Calculated properties

## Pm-3m CoAl(110) on I4/mmm SrGa4(112), fit 2
r2SCAN+rVV10 results
interface separation energy: 2.20 J m-2
minimum interfacial distance: 2.37 Å
ΔΦ (CoAl relative to SrGa4): 1.14 eV

## CaBaSbF7 (P2_1/c)
r2SCAN results
average Bader charge of Ba: 1.76 e
average Bader charge of Ca: 1.68 e
average Bader charge of Sb: 2.21 e
average Bader charge of F: -0.81 e